Calculated properties

crystal	system	theory	remark	work function [eV]
NbSe<sub>5</sub>	substitutional Te impurity at the Se site (next to 1 Nb and 2 Se) in a sheet, 1 out of 30	DFT (r2SCAN)	doubtful	4.43